{"formula": "CSe2", "sg": "P42/mnm", "xc": "HSE", "remark": "doubtful", "hole mass (harmonic mean over directions) [m_e]": 0.972}